With HSE06, we obtain for dimolybdenum trioxide [R3̄c] a free path beyond which half of the heat is carried at 300 K by the Boltzmann equation in HSE06 of 87.5 nm and a share of the heat-carrying phonons' scattering that is by four-phonon collisions at 300 K by the Boltzmann equation in HSE06 of 0.8 %.